Calculated properties

With r²SCAN+D3(BJ), we obtain for C10H9BrClNO2 (#4) a conventional cell volume of 502.1 Å³ and a number of atoms in the cell of 48.